Calculated properties

r²SCAN gives Ba2AgAu4Ge3 (P-4m2) a calculated density of 9.99 g/cm^3.